- orthorhombic C2H2AgN7O4 in P212121: r²SCAN+rVV10 energy per unit area required to peel a layer from the bulk 23.9 meV Å⁻², layer exfoliation energy (ΔE_exf) 35 meV per atom, monolayer ionization energy 6.00 eV, electron affinity of the monolayer 3.07 eV
- RhPoCl in C2/m: r²SCAN+rVV10 energy per unit area required to peel a layer from the bulk 21.6 meV Å⁻², layer exfoliation energy (ΔE_exf) 91 meV per atom, monolayer ionization energy 5.38 eV, electron affinity of the monolayer 3.96 eV
- monoclinic VTeSe in C2/m: r²SCAN+rVV10 energy per unit area required to peel a layer from the bulk 22.1 meV Å⁻², layer exfoliation energy (ΔE_exf) 80 meV per atom, exfoliation energy for a more favorable stacking order 22.6 meV Å⁻², monolayer DOS at E_F 0.42 per eV per atom, vacuum potential jump across the isolated layer 0.54 eV
- triclinic CuSb6O16S2 in P-1: r²SCAN+rVV10 energy per unit area required to peel a layer from the bulk 34.5 meV Å⁻², layer exfoliation energy (ΔE_exf) 55 meV per atom, exfoliation energy E_exf with the layer frozen at its bulk geometry 45.0 meV Å⁻²